Computed values

Calculations on conduction-band electrons in monoclinic Sr2IrTaO6 in C2/m with r2SCAN + SOC yield a Seebeck coefficient at 900 K (doping 1e+18 per cm³) of -722 μV/K, a Seebeck coefficient at 900 K (doping 1e+19 per cm³) of -524 μV/K, a Seebeck coefficient at 900 K (doping 1e+20 per cm³) of -326 μV/K and a Seebeck coefficient at 900 K (doping 1e+21 per cm³) of -140 μV/K.
With HSE06 + SOC, we obtain for electrons in NbIrSi in Pnma a Seebeck coefficient at 900 K (doping 1e+18 per cm³) of -3 μV/K, a Seebeck coefficient at 900 K (doping 1e+19 per cm³) of -3 μV/K, a Seebeck coefficient at 900 K (doping 1e+20 per cm³) of -4 μV/K and a Seebeck coefficient at 900 K (doping 1e+21 per cm³) of -10 μV/K.
With HSE06 + SOC, we obtain for conduction-band electrons in monoclinic CsAg(NO3)2 in C2/m a Seebeck coefficient at 900 K (doping 1e+18 per cm³) of -787 μV/K, a Seebeck coefficient at 900 K (doping 1e+19 per cm³) of -588 μV/K, a Seebeck coefficient at 900 K (doping 1e+20 per cm³) of -390 μV/K and a Seebeck coefficient at 900 K (doping 1e+21 per cm³) of -191 μV/K.
Calculations on conduction-band electrons in rhombohedral KTmS2 in R-3m with DFT-HSE06 yield a Seebeck coefficient at 900 K (doping 1e+18 per cm³) of -678 μV/K, a Seebeck coefficient at 900 K (doping 1e+19 per cm³) of -480 μV/K, a Seebeck coefficient at 900 K (doping 1e+20 per cm³) of -285 μV/K and a Seebeck coefficient at 900 K (doping 1e+21 per cm³) of -117 μV/K.
With HSE06 + SOC, we obtain for holes in WMo2Te2Se4 in P3m1 a Seebeck coefficient at 900 K (doping 1e+18 per cm³) of -126 μV/K, a Seebeck coefficient at 900 K (doping 1e+19 per cm³) of 406 μV/K, a Seebeck coefficient at 900 K (doping 1e+20 per cm³) of 300 μV/K and a Seebeck coefficient at 900 K (doping 1e+21 per cm³) of 116 μV/K.
Calculations on conduction-band electrons in trigonal Ge2As2Se5 in P-3m1 with HSE06 + SOC yield a Seebeck coefficient at 900 K (doping 1e+18 per cm³) of -100 μV/K, a Seebeck coefficient at 900 K (doping 1e+19 per cm³) of -388 μV/K, a Seebeck coefficient at 900 K (doping 1e+20 per cm³) of -260 μV/K and a Seebeck coefficient at 900 K (doping 1e+21 per cm³) of -128 μV/K.
Calculations on hole transport in cubic Ba2SmNbO6 in Fm-3m with r2SCAN + SOC yield a Seebeck coefficient at 900 K (doping 1e+18 per cm³) of 882 μV/K, a Seebeck coefficient at 900 K (doping 1e+19 per cm³) of 684 μV/K, a Seebeck coefficient at 900 K (doping 1e+20 per cm³) of 486 μV/K and a Seebeck coefficient at 900 K (doping 1e+21 per cm³) of 289 μV/K.
With r2SCAN + SOC, we obtain for hole transport in rhombohedral GeAs2Te4 in R-3m (remark: The undoped crystal's own electrons and holes change the coefficient by 10 μV/K or more up to 10¹⁸ per cm³ at 300 K, up to 10¹⁹ at 600 K and up to 10²⁰ at 900 K, and the second set's often at heavier doping and lower temperature too. Those values, of which some even have their sign reversed, hang on the gap, and on giving electrons and holes the same relaxation time. r2SCAN usually makes a gap too narrow. HSE06 gives these bands a gap of 0.31 eV) a Seebeck coefficient at 900 K (doping 1e+20 per cm³) of 154 μV/K and a Seebeck coefficient at 900 K (doping 1e+21 per cm³) of 106 μV/K.
With HSE06 + SOC, we obtain for hole transport in tetragonal Ca2SiB2O7 in P-42_1m (remark: The holes are so heavy that they may hop rather than move in bands, which the calculation assumes) a Seebeck coefficient at 900 K (doping 1e+18 per cm³) of 896 μV/K, a Seebeck coefficient at 900 K (doping 1e+19 per cm³) of 698 μV/K, a Seebeck coefficient at 900 K (doping 1e+20 per cm³) of 499 μV/K and a Seebeck coefficient at 900 K (doping 1e+21 per cm³) of 301 μV/K.
Calculations on conduction-band electrons in orthorhombic SrYAl3O7 in Cmm2 with r2SCAN + SOC yield a Seebeck coefficient at 900 K (doping 1e+18 per cm³) of -542 μV/K, a Seebeck coefficient at 900 K (doping 1e+19 per cm³) of -345 μV/K and a Seebeck coefficient at 900 K (doping 1e+20 per cm³) of -162 μV/K.
With r2SCAN + SOC, we obtain for conduction-band electrons in rhombohedral Sr3Sc(BO3)3 in R-3 (remark: The electrons are so heavy that they may hop rather than move in bands, which the calculation assumes) a Seebeck coefficient at 900 K (doping 1e+18 per cm³) of -901 μV/K, a Seebeck coefficient at 900 K (doping 1e+19 per cm³) of -702 μV/K, a Seebeck coefficient at 900 K (doping 1e+20 per cm³) of -504 μV/K and a Seebeck coefficient at 900 K (doping 1e+21 per cm³) of -304 μV/K.
Calculations on conduction-band electrons in wurtzite-derived Mg2SbN3 with r2SCAN + SOC yield a Seebeck coefficient at 900 K (doping 1e+18 per cm³) of -456 μV/K, a Seebeck coefficient at 900 K (doping 1e+19 per cm³) of -263 μV/K and a Seebeck coefficient at 900 K (doping 1e+20 per cm³) of -103 μV/K.